Crystal	Symmetry	Theory	Remark	Result
tetragonal LiScO2	I4_1/amd, #141	rev-vdW-DF2	-	unit cell volume 162.6 Å³; number of formula units Z 4
rock-salt SnTe	-	DFT-PBEsol	-	conventional cell volume 247.8 Å³; number of atoms in the cell 8; volume per atom 30.97 Å³
Hf3CoGe2	Pnma	DFT-r2SCAN	-	cell volume 424.4 Å³; number of atoms in the cell 24
rhombohedral La2Al2Se	R-3m, #166	mBEEF	-	unit cell volume (hexagonal axes, Z = 3) 401.8 Å³; volume per atom 26.79 Å³
tetragonal RuRhAl2	P4/mmm, #123	MACE-MPA-0 (machine-learned potential)	-	unit cell volume 54.13 Å³; number of atoms in the cell 4
tetragonal ZnCdO2	P4/mmm, #123	DFT-PBE	-	unit cell volume 48.59 Å³; number of formula units Z 1; volume per atom 12.15 Å³
Bi3GaO	Pm-3m	DFT-PBEsol	-	cell volume 119.1 Å³; number of atoms in the cell 5; volume per atom 23.82 Å³
triclinic MgV2Si4O10(OH)F	P1, #1	r2SCAN+U	-	unit cell volume (Z = 1) 233.0 Å³
tetragonal NaCoCrF6	P4_2nm, #102	PBE+U	-	volume of the conventional unit cell (Z = 2) 227.3 Å³; volume per atom 12.63 Å³
Ni3Ti2O8	C2/m	r2SCAN+U	-	volume of the unit cell (26 atoms) 286.0 Å³
KIrSe2	R-3m	DFT-HSE06	-	unit-cell volume (hexagonal axes, Z = 3) 274.5 Å³
tetragonal SmCo2P2	I4/mmm, #139	DFT-r2SCAN	-	conventional cell volume 142.6 Å³; number of formula units Z 2; volume per atom 14.26 Å³
tetragonal NaMnO2	I4_1/a, #88	DFT-r2SCAN	-	conventional cell volume (Z = 8) 336.6 Å³
Cu6MgO4	P63mc	DFT-PBE	-	unit cell volume (Z = 2) 255.3 Å³; volume per atom 11.60 Å³
AgCu2I3	Cmme	r2SCAN+rVV10	-	cell volume 678.2 Å³; number of atoms in the cell 24
monoclinic Au8Al	C2/m, #12	PET-OMat-S (machine-learned potential)	doubtful: it relaxed to a cell whose proportions differ from the given one's by over 8%	unit cell volume 317.2 Å³; number of formula units Z 2